Task: estimate the r2SCAN meta-GGA result for the (0001) surface of Ru3Os (No. 194).
Answer: specific surface energy 2.91 J/m²

Q: What does r2SCAN meta-GGA give for the (010) surface of V5C2 (P-1)?
A: The specific surface energy is 3.05 J/m².

Task: estimate the r2SCAN meta-GGA result for the (20-21) surface of TaAs (No. 187).
Answer: specific surface energy 2.13 J/m²

Task: estimate the r2SCAN meta-GGA result for the (10-12) surface of MgTi2Se3 (No. 194) (remark: perhaps lowered by a distortion).
Answer: specific surface energy 0.71 J/m²

Task: estimate the r2SCAN meta-GGA result for the (001) surface of PrPd2Si2 (I4/mmm) (ending in half a plane of Pr over Si).
Answer: specific surface energy 1.64 J/m²

Task: estimate the GGA-PBEsol result for the (301) surface of Cu4In3Ga5 (No. 127).
Answer: specific surface energy 0.46 J/m²

Q: What does r2SCAN+rVV10 give for the (10-1) surface of LiBa2GaS4 (No. 11) (terminated by Li over Ba)?
A: The specific surface energy is 0.47 J/m².

Q: What does r2SCAN meta-GGA give for the (001) surface of AgInTiS3 (No. 63) (terminated by half a layer of AgInS over S)?
A: The specific surface energy is 0.33 J/m².

Q: What does r2SCAN meta-GGA give for the (011) surface of YPdAg (No. 63)?
A: The specific surface energy is 1.12 J/m².

Q: What does r2SCAN meta-GGA give for the (211) surface of Ga2Te (No. 138)?
A: The specific surface energy is 0.58 J/m².

Task: estimate the r2SCAN meta-GGA result for the (110) surface of SmNbB4 (Cmmm).
Answer: specific surface energy 2.36 J/m²

Q: What does r2SCAN+rVV10 give for the (010) surface of Cs2MnSnTe4 (Fddd) (ending in 2 Te over Cs2MnSn)?
A: The specific surface energy is 0.27 J/m².

Q: What does r2SCAN+rVV10 give for the (010) surface of BaCaSiS4 (P21/m) (ending in half a plane of S over BaCaSiS2)?
A: The specific surface energy is 0.47 J/m².

Q: What does HISS give for the (001) surface of Hf2CoAu (P21/m) (12.2 Å film) (remark: doubtful: it includes the strain energy of another functional's geometry)?
A: The specific surface energy is 1.78 J/m².

Task: estimate the r2SCAN meta-GGA result for the (011) surface of Li2BeSiO4 (Pc) (remark: may be polar).
Answer: specific surface energy 1.04 J/m²

Q: What does r2SCAN meta-GGA give for the (001) surface of Ge2Si5As5 (No. 10)?
A: The specific surface energy is 0.24 J/m².

Task: estimate the r2SCAN meta-GGA result for the (001) surface of YIrGa (No. 62) (terminated by Y over Ir).
Answer: specific surface energy 1.59 J/m²

Task: estimate the r2SCAN+rVV10 result for the (10-10) surface of KSnSb (P63mc).
Answer: specific surface energy 0.51 J/m²

Q: What does r2SCAN meta-GGA give for the (112) surface of AgPd(SO4)2 (No. 12) (terminated by O over O)?
A: The specific surface energy is 0.38 J/m².

Q: What does N12 give for the (100) surface of YPtAg2 (No. 139) (8.0 Å film) (remark: doubtful: it includes the strain energy of another functional's geometry)?
A: The specific surface energy is 1.45 J/m².

Task: estimate the r2SCAN+rVV10 result for the (10-10) surface of MgTe (No. 194).
Answer: specific surface energy 0.56 J/m²

Q: What does r2SCAN+rVV10 give for the (130) surface of Ga4GeN5 (I-4)?
A: The specific surface energy is 1.19 J/m².

Q: What does r2SCAN+rVV10 give for the (2-1-11) surface of NF3 (No. 147)?
A: The specific surface energy is 0.07 J/m².

Task: estimate the r2SCAN meta-GGA result for the (20-1) surface of Ir2GeSi (P21/c).
Answer: specific surface energy 1.79 J/m²

Task: estimate the r2SCAN meta-GGA result for the (001) surface of Y4Pd3Ga16 (P4/mmm).
Answer: specific surface energy 1.00 J/m²

Task: estimate the r2SCAN meta-GGA result for the (11-1) surface of Sm2Au9Al3 (No. 15).
Answer: specific surface energy 1.14 J/m²

Q: What does r2SCAN meta-GGA give for the (01-15) surface of Nb2Cr2C3 (No. 166)?
A: The specific surface energy is 1.97 J/m².

Task: estimate the EAM (force field) result for the (110) surface of Fe3Co3Pt2Ni2 (No. 99) (5.9 Å film).
Answer: specific surface energy 2.06 J/m²

Q: What does HSE06 hybrid DFT give for the (11-20) surface of MoCo3Si5 (No. 156) (7.5 Å film) (remark: doubtful: it includes the strain energy of another functional's geometry)?
A: The specific surface energy is 2.25 J/m².

Task: estimate the r2SCAN meta-GGA result for the (01-12) surface of Zr2Nb4Fe7 (No. 166).
Answer: specific surface energy 2.46 J/m²

Q: What does r2SCAN meta-GGA give for the (210) surface of B2 AgF?
A: The specific surface energy is 0.48 J/m².

Task: estimate the r2SCAN meta-GGA result for the (10-10) surface of KAsF6 (No. 166) (terminated by F (out of 3 F) over 2 F (out of 3 F) and KAs).
Answer: specific surface energy 0.14 J/m²